Calculated properties

formula; space group; system; theory; remark; result
Ca3Pd4Ga7; #12; -; r2SCAN; -; V/N 18.5 A^3/atom
1T-SiTe2; -; Cu substitutional on Si (Cu_{Si}), 1 out of 9; rVV10; -; electronic density of states near the Fermi level (within about 0.4 eV) 0.519 states/eV per atom
NbVMn2; #123; -; r2SCAN; -; "niobium 4d occupation number per atom 4.4; Nb 4d-band center vs. E_F (occupied states) -2.44 eV; vanadium 3d occupation number per atom 3.9; V 3d-band center vs. E_F (occupied states) -1.89 eV; manganese 3d occupation number per atom 5.8; Mn 3d-band center vs. E_F (occupied states) -2.35 eV"
Li3FeO4; #13; -; r²SCAN+U; -; "Fe–O nearest-neighbor distance 1.78 angstrom; Li–O nearest-neighbor distance 1.98 angstrom"
Ag3GeF6; #58; -; r2SCAN; -; "fluorine 2p occupation number per atom 5.6; F 2p-band center vs. E_F (occupied states) -6.00 eV"
Sr2Fe2Ge2N; #12; -; r2SCAN; -; "V_zz(Ge) 10.0 ×10²¹ V/m²; Ge-site field-gradient asymmetry parameter 0.38; absolute value of the nuclear quadrupole coupling constant of germanium 47.4 MHz; highest ν_NQR(Ge) 7.80 MHz; V_zz(N) -1.75 ×10²¹ V/m²; N-site field-gradient asymmetry parameter 0.26"
NbRu5Al4; #123; -; HSE06; -; lowest optical phonon frequency at Γ (imaginary shown as negative) 75.93 1/cm
Cs3NaCr2Cl9; #164; -; r²SCAN+U+rVV10 shifted to the HSE06 gap; -; "calculated optical absorption onset relative to E_g 0.01 eV; direct absorption onset at α = 10 μm⁻¹ 0.67 eV; direct-transition absorption coefficient α(589 nm) 0.60 per μm; ideal solar cell efficiency for a 0.5 μm thick absorber with direct absorption only 12.5 %"
CrNi4; #87; -; r2SCAN; -; "elastic constant C11 313 GPa; elastic constant C12 130 GPa; elastic constant C13 160 GPa; elastic constant C33 277 GPa; elastic constant C44 146 GPa; elastic constant C66 108 GPa"
LuP3O9; #9; -; r2SCAN; -; "first-order pressure coefficient of the electronic gap 49.2 meV/GPa; calculated V(dE_g/dV) -1.84 eV; calculated direct-gap volume deformation potential a_V -1.89 eV; hydrostatic bulk modulus 37.4 GPa"
Sc6Pt2Ga; #71; -; r2SCAN; -; "Sc–Pt nearest-neighbor distance 2.60 angstrom; Sc–Ga nearest-neighbor distance 2.89 angstrom"
TbSF; #129; S interstitial (S_{i}), in the growth limit that most favours this defect; r²SCAN with HSE06 band edges; -; "formation energy E_f of the defect with charge +2 for a Fermi level at the top of the valence band 2.58 eV; formation energy E_f of the defect with charge +1 for a Fermi level at the top of the valence band 3.04 eV; formation energy E_f of the defect with charge 0 for a Fermi level at the top of the valence band 3.77 eV"
Au2Zn2Ga; #59; -; r2SCAN; -; "position of the reflectivity dip 450 nm; dip reflectance 62 %"
NiCr2Te6; #162; -; r²SCAN+rVV10; metallic, and in good metals electrons carry most of the heat; "K/μ 3.47; longitudinal sound velocity 2.77 km s⁻¹; transverse speed of sound 1.26 km s⁻¹; Debye-averaged speed of sound 1.43 km s⁻¹; Debye temperature T_D 144 K; κ_L,min 0.34 W m-1 K-1"
Mn3Ir; Pm-3m; -; PBEsol; doubtful; magnetic moment 0.30 μB/atom
Ca2AlTaO6; #14; -; PBE; -; "lattice parameter along the a axis 5.402 angstrom; lattice constant b 5.475 angstrom; lattice constant c 9.375 angstrom; angle between the a and c axes 125.06 degrees"